Simulation summary

formula & symmetry & system & theory & Sommerfeld parameter γ [mJ/(mol K²)] \\
\hline
TaNbPt$_2$S$_6$Se$_2$ & No. 8 & biaxial ε$_∥$ = -4.5%, (001) plane & PBEsol+DMFT & 13.56 \\
Ti$_4$AgAl$_3$ & No. 139 & keeping the Sc$_4$AgAl$_3$ lattice & PBEsol+DMFT & 38.928 \\
Mn$_5$FeC$_2$ & No. 31 & - & PBEsol+DMFT & 32.672 \\
HfZrIr$_2$Co$_2$In$_2$ & No. 115 & biaxial ε$_∥$ = -1.6%, (001) plane & PBEsol+DMFT & 43.472 \\
AuPd$_4$In & No. 65 & - & PBEsol+DMFT & 3.432 \\
CrSn2 & I4/mcm & - & PBEsol+DMFT & 14.568 \\
Co$_2$AgCu$_2$In & No. 156 & - & PBEsol+DMFT & 47.160 \\
Mo6Sn2O & P-3m1 & - & PBEsol+DMFT & 15.192 \\
NiAu$_5$ & No. 65 & - & PBEsol+DMFT & 12.108 \\
WPd$_3$ & No. 194 & - & PBEsol+DMFT & 7.680 \\
Ti$_5$Mo$_3$ & No. 123 & uniaxial strain ε = -1.5% along [001] & PBEsol+DMFT & 35.536 \\
PdV$_2$S$_2$Se$_4$ & No. 12 & two-dimensional crystal, 1-layer slab & PBEsol+DMFT & 6.444 \\
MgTi$_2$Cu$_3$ & No. 123 & keeping the MgTi$_2$Pd$_3$ lattice & PBEsol+DMFT & 20.436 \\
Ta$_3$WRu$_2$(101) surface & No. 123 & d$_{slab}$ = 6.0 Å & PBEsol+DMFT & 19.644 \\
Hf3Nb & Cmcm & - & PBEsol+DMFT & 10.716 \\
IrRuO$_4$ & No. 14 & - & PBEsol+DMFT & 14.094 \\